Simulation summary

| formula | symmetry | method | log moment slope with log volume | hydrostatic bulk modulus [GPa] |
|---|---|---|---|---|
| Co<sub>4</sub>Ga | P-1 | r2SCAN | 0.49 | 183 |
| SrCo<sub>4</sub>B<sub>4</sub> | P4<sub>2</sub>/n | r2SCAN | 1.47 | 194 |
| V₃AuN (vanadium gold nitride) | Pm-3m | r2SCAN | 2.35 | 190 |
| CrFe<sub>2</sub> | P-3m1 | r2SCAN | 1.41 | 190 |
| ZrCoRuAl | F-43m | r2SCAN | 28.0 | 164 |
| Eu<sub>3</sub>Ga<sub>8</sub> | Immm | r2SCAN | 0.01 | 52.8 |
| Fe<sub>3</sub>Ni<sub>2</sub>Pt<sub>2</sub> | C2/m | r2SCAN | 0.48 | 205 |
| MnAgZn | P4/nmm | r2SCAN | 0.70 | 94.1 |